formula  method  remark  result
amorphous tin indium oxide (In/(Sn+In) = 0.21)  r2SCAN+rVV10  a learned potential made the glass  c_v (harmonic, 100 K) 0.156 J/g·K; c_v (harmonic, 150 K) 0.232 J/g·K; c_v (harmonic, 200 K) 0.292 J/g·K; c_v (harmonic, 250 K) 0.337 J/g·K; c_v (harmonic, 300 K) 0.370 J/g·K; c_v (harmonic, 400 K) 0.412 J/g·K
a-Zr0.63Al0.22Si0.08Hf0.07O1.89  r2SCAN+rVV10  a learned potential made the glass  c_v (harmonic, 100 K) 0.174 J/g·K; c_v (harmonic, 150 K) 0.281 J/g·K; c_v (harmonic, 200 K) 0.367 J/g·K; c_v (harmonic, 250 K) 0.432 J/g·K; c_v (harmonic, 300 K) 0.481 J/g·K; c_v (harmonic, 400 K) 0.545 J/g·K
a-Ge0.85Al0.1La0.05Ox  r2SCAN+rVV10  a learned potential made the glass  c_v (harmonic, 500 K) 0.611 J/g·K; c_v (harmonic, 600 K) 0.638 J/g·K
a-Se0.5Te0.45As0.05  r2SCAN+rVV10  a learned potential made the glass  c_v (harmonic, 100 K) 0.197 J/g·K; c_v (harmonic, 150 K) 0.221 J/g·K; c_v (harmonic, 200 K) 0.232 J/g·K; c_v (harmonic, 250 K) 0.237 J/g·K; c_v (harmonic, 300 K) 0.240 J/g·K; c_v (harmonic, 400 K) 0.243 J/g·K
a-Al0.52B0.35P0.13O1.63  r2SCAN+rVV10  a learned potential made the glass  c_v (harmonic, 100 K) 0.268 J/g·K; c_v (harmonic, 150 K) 0.431 J/g·K; c_v (harmonic, 200 K) 0.575 J/g·K; c_v (harmonic, 250 K) 0.697 J/g·K; c_v (harmonic, 300 K) 0.799 J/g·K; c_v (harmonic, 400 K) 0.953 J/g·K
amorphous Ge50Si20Se30  r2SCAN+rVV10  a learned potential made the glass  c_v (harmonic, 500 K) 0.367 J/g·K; c_v (harmonic, 600 K) 0.371 J/g·K
a-Zr0.72Si0.28Ox  r2SCAN+rVV10  a learned potential made the glass  c_v (harmonic, 500 K) 0.612 J/g·K; c_v (harmonic, 600 K) 0.637 J/g·K
amorphous Fe0.66B0.34 alloy  r2SCAN  a learned potential made the glass  c_v (harmonic, 500 K) 0.566 J/g·K; c_v (harmonic, 600 K) 0.580 J/g·K
a-Si0.56B0.25P0.1Li0.09O1.79  r2SCAN+rVV10  a learned potential made the glass; the cells have voids  c_v (harmonic, 100 K) 0.290 J/g·K; c_v (harmonic, 150 K) 0.445 J/g·K; c_v (harmonic, 200 K) 0.578 J/g·K; c_v (harmonic, 250 K) 0.692 J/g·K; c_v (harmonic, 300 K) 0.789 J/g·K; c_v (harmonic, 400 K) 0.941 J/g·K
a-Zr0.5Ti0.42La0.08O1.96  r2SCAN+rVV10  a learned potential made the glass  c_v (harmonic, 500 K) 0.607 J/g·K; c_v (harmonic, 600 K) 0.628 J/g·K
amorphous As38Ge22Te40  r2SCAN+rVV10  a learned potential made the glass  c_v (harmonic, 100 K) 0.192 J/g·K; c_v (harmonic, 150 K) 0.224 J/g·K; c_v (harmonic, 200 K) 0.239 J/g·K; c_v (harmonic, 250 K) 0.246 J/g·K; c_v (harmonic, 300 K) 0.251 J/g·K; c_v (harmonic, 400 K) 0.255 J/g·K
amorphous silicon-carbon (53 at.% Si and 47 at.% C, density 2.259 g/cm³)  r2SCAN+rVV10  a learned potential made the glass  c_v (harmonic, 500 K) 1.01 J/g·K; c_v (harmonic, 600 K) 1.06 J/g·K
a-Al0.75Y0.25Ox  r2SCAN+rVV10  a learned potential made the glass  c_v (harmonic, 100 K) 0.208 J/g·K; c_v (harmonic, 150 K) 0.349 J/g·K; c_v (harmonic, 200 K) 0.468 J/g·K; c_v (harmonic, 250 K) 0.564 J/g·K; c_v (harmonic, 300 K) 0.639 J/g·K; c_v (harmonic, 400 K) 0.739 J/g·K
amorphous Fe0.79P0.16Si0.05 alloy  r2SCAN  a learned potential made the glass  c_v (harmonic, 100 K) 0.250 J/g·K; c_v (harmonic, 150 K) 0.346 J/g·K; c_v (harmonic, 200 K) 0.398 J/g·K; c_v (harmonic, 250 K) 0.428 J/g·K; c_v (harmonic, 300 K) 0.446 J/g·K; c_v (harmonic, 400 K) 0.466 J/g·K
amorphous Ni0.8B0.18Si0.02 alloy  r2SCAN  a learned potential made the glass  c_v (harmonic, 500 K) 0.477 J/g·K; c_v (harmonic, 600 K) 0.485 J/g·K
amorphous silicon aluminum oxynitride (Si0.62Al0.38O0.724N0.724)  r2SCAN+rVV10  a learned potential made the glass  c_v (harmonic, 500 K) 0.978 J/g·K; c_v (harmonic, 600 K) 1.04 J/g·K
amorphous silicon calcium magnesium boron oxynitride (Si0.61Ca0.15Mg0.13B0.11O0.748N0.612)  r2SCAN+rVV10  a learned potential made the glass  c_v (harmonic, 500 K) 0.976 J/g·K; c_v (harmonic, 600 K) 1.04 J/g·K
a-Al0.78B0.1Li0.07Si0.05Ox  r2SCAN+rVV10  a learned potential made the glass  c_v (harmonic, 100 K) 0.240 J/g·K; c_v (harmonic, 150 K) 0.417 J/g·K; c_v (harmonic, 200 K) 0.575 J/g·K; c_v (harmonic, 250 K) 0.707 J/g·K; c_v (harmonic, 300 K) 0.812 J/g·K; c_v (harmonic, 400 K) 0.962 J/g·K
amorphous Mg0.7Zn0.27Au0.03 alloy  r2SCAN  a learned potential made the glass  c_v (harmonic, 100 K) 0.391 J/g·K; c_v (harmonic, 150 K) 0.491 J/g·K; c_v (harmonic, 200 K) 0.539 J/g·K; c_v (harmonic, 250 K) 0.565 J/g·K; c_v (harmonic, 300 K) 0.579 J/g·K; c_v (harmonic, 400 K) 0.595 J/g·K
amorphous Hf60Ta29Al11 oxide  r2SCAN+rVV10  a learned potential made the glass  c_v (harmonic, 100 K) 0.121 J/g·K; c_v (harmonic, 150 K) 0.180 J/g·K; c_v (harmonic, 200 K) 0.227 J/g·K; c_v (harmonic, 250 K) 0.263 J/g·K; c_v (harmonic, 300 K) 0.290 J/g·K; c_v (harmonic, 400 K) 0.326 J/g·K
amorphous tungsten-zirconium alloy (75 at.% W and 25 at.% Zr)  r2SCAN  a learned potential made the glass; some cells are partly ordered  c_v (harmonic, 500 K) 0.153 J/g·K; c_v (harmonic, 600 K) 0.154 J/g·K
amorphous silicon-carbon (37 at.% Si and 63 at.% C, density 2.143 g/cm³)  r2SCAN+rVV10  a learned potential made the glass  c_v (harmonic, 100 K) 0.210 J/g·K; c_v (harmonic, 150 K) 0.385 J/g·K; c_v (harmonic, 200 K) 0.544 J/g·K; c_v (harmonic, 250 K) 0.678 J/g·K; c_v (harmonic, 300 K) 0.788 J/g·K; c_v (harmonic, 400 K) 0.953 J/g·K
a-Sn0.8Ge0.14Zn0.06Ox  r2SCAN+rVV10  a learned potential made the glass  c_v (harmonic, 100 K) 0.162 J/g·K; c_v (harmonic, 150 K) 0.243 J/g·K; c_v (harmonic, 200 K) 0.307 J/g·K; c_v (harmonic, 250 K) 0.355 J/g·K; c_v (harmonic, 300 K) 0.391 J/g·K; c_v (harmonic, 400 K) 0.437 J/g·K
amorphous Fe0.39Co0.31B0.2Si0.1 alloy  r2SCAN  a learned potential made the glass  c_v (harmonic, 500 K) 0.521 J/g·K; c_v (harmonic, 600 K) 0.532 J/g·K
amorphous (La2O3)0.532(Al2O3)0.198(TiO2)0.198(Nb2O5)0.072  r2SCAN+rVV10  a learned potential made the glass  c_v (harmonic, 500 K) 0.468 J/g·K; c_v (harmonic, 600 K) 0.482 J/g·K
a-Ge0.48S0.37Se0.15  r2SCAN+rVV10  a learned potential made the glass  c_v (harmonic, 100 K) 0.256 J/g·K; c_v (harmonic, 150 K) 0.323 J/g·K; c_v (harmonic, 200 K) 0.360 J/g·K; c_v (harmonic, 250 K) 0.380 J/g·K; c_v (harmonic, 300 K) 0.393 J/g·K; c_v (harmonic, 400 K) 0.407 J/g·K
amorphous Sn50Si30Ge20 oxide  r2SCAN+rVV10  a learned potential made the glass  c_v (harmonic, 500 K) 0.556 J/g·K; c_v (harmonic, 600 K) 0.581 J/g·K
a-Al0.8Si0.2Ox  r2SCAN+rVV10  a learned potential made the glass  c_v (harmonic, 100 K) 0.226 J/g·K; c_v (harmonic, 150 K) 0.396 J/g·K; c_v (harmonic, 200 K) 0.546 J/g·K; c_v (harmonic, 250 K) 0.672 J/g·K; c_v (harmonic, 300 K) 0.773 J/g·K; c_v (harmonic, 400 K) 0.916 J/g·K
a-Al0.52Zr0.2Si0.19Mg0.09O1.65  r2SCAN+rVV10  a learned potential made the glass  c_v (harmonic, 100 K) 0.215 J/g·K; c_v (harmonic, 150 K) 0.360 J/g·K; c_v (harmonic, 200 K) 0.483 J/g·K; c_v (harmonic, 250 K) 0.583 J/g·K; c_v (harmonic, 300 K) 0.661 J/g·K; c_v (harmonic, 400 K) 0.770 J/g·K
amorphous Ni0.61Al0.25Nb0.09Ta0.05 alloy  r2SCAN  a learned potential made the glass; some cells are partly ordered  c_v (harmonic, 500 K) 0.401 J/g·K; c_v (harmonic, 600 K) 0.406 J/g·K
amorphous Si90La10 oxide  r2SCAN+rVV10  a learned potential made the glass; the cells have voids  c_v (harmonic, 500 K) 0.832 J/g·K; c_v (harmonic, 600 K) 0.885 J/g·K
a-SiGeOx (Si:Ge = 90:10)  r2SCAN+rVV10  a learned potential made the glass  c_v (harmonic, 100 K) 0.249 J/g·K; c_v (harmonic, 150 K) 0.390 J/g·K; c_v (harmonic, 200 K) 0.508 J/g·K; c_v (harmonic, 250 K) 0.608 J/g·K; c_v (harmonic, 300 K) 0.693 J/g·K; c_v (harmonic, 400 K) 0.822 J/g·K